{"formula": "BaZn", "sg": "R-3m, #166", "xc": "PET-OMAD-S (machine-learned potential)", "unit-cell volume (hexagonal axes, Z = 3) [Å³]": 191.5, "volume per atom [Å³]": 31.92}
{"formula": "Ga2PSb", "sg": "Cm, #8", "xc": "PET-OMAD-S (machine-learned potential)", "cell volume V [Å³]": 384.0, "number of formula units Z": 4, "volume per atom [Å³]": 24.00}
{"formula": "TiAuAl", "sg": "I4mm, #107", "xc": "DFT-PBEsol", "volume of the conventional unit cell (Z = 2) [Å³]": 95.44}
{"formula": "ordered Zr0.25Ti0.75O2", "sg": "Cm, #8", "xc": "DFT-PBEsol", "unit cell volume [Å³]": 302.1, "number of atoms in the cell": 24}